{"compound": "Br8KMn2Sr", "space_group": "P-3", "method": "r2SCAN+U+rVV10", "net magnetization [Bohr magnetons per atom]": 0.75}
{"compound": "AsMgNi", "space_group": "Pnma", "method": "r²SCAN", "net magnetization [Bohr magnetons per atom]": 0.00}
{"compound": "AgBeCs2Cu2F10", "space_group": "Cm", "method": "r2SCAN+U", "remark": "the magnetic order is undecided", "net magnetization [Bohr magnetons per atom]": 0.06}
{"compound": "N4SrTa2", "space_group": "Cmcm", "method": "r²SCAN", "net magnetization [Bohr magnetons per atom]": 0.00}
{"compound": "CoRh2V3", "space_group": "Cmmm", "method": "r²SCAN", "net magnetization [Bohr magnetons per atom]": 0.00}
{"compound": "BiAuO2", "space_group": "P-1", "method": "r²SCAN", "net magnetization [Bohr magnetons per atom]": 0.00}
{"compound": "Cs3EuP2S8", "space_group": "P21", "method": "r2SCAN+rVV10", "net magnetization [Bohr magnetons per atom]": 0.43}
{"compound": "Ca4Fe", "space_group": "Pm-3m", "method": "GGA-PBEsol", "net magnetization [Bohr magnetons per atom]": 0.37}
{"compound": "CoNa2O4Sn", "space_group": "P2/m", "method": "r²SCAN", "net magnetization [Bohr magnetons per atom]": 0.38}
{"compound": "Sb5Te11", "space_group": "R-3m", "method": "rev-vdW-DF2", "net magnetization [Bohr magnetons per atom]": 0.00}
{"compound": "BaWNF5", "space_group": "P21", "method": "HSE", "net magnetization [Bohr magnetons per atom]": 0.00}
{"compound": "Co2IrSn", "space_group": "I4/mmm", "method": "r²SCAN", "net magnetization [Bohr magnetons per atom]": 0.00}
{"compound": "MoOCl2", "space_group": "C2/m", "method": "revPBE+D3", "net magnetization [Bohr magnetons per atom]": 0.00}
{"compound": "FeRu5Zr6", "space_group": "Immm", "method": "r²SCAN", "net magnetization [Bohr magnetons per atom]": 0.00}
{"compound": "CrRh2Se4", "space_group": "C2/m", "method": "r²SCAN", "net magnetization [Bohr magnetons per atom]": 0.00}
{"compound": "Ba4PtSr", "space_group": "Cmcm", "method": "r²SCAN", "net magnetization [Bohr magnetons per atom]": 0.04}